DFT results

We ran MACE-MPA-0 (machine-learned potential) on GaCrF6 [P3] and found that its unit cell volume is 307.7 Å³, its number of formula units Z is 3 and its volume per atom is 12.82 Å³. We ran DFT-r2SCAN on Ba2Pd6PtP [C2/m] and found that its unit cell volume (Z = 2) is 424.8 Å³ and its volume per atom is 21.24 Å³.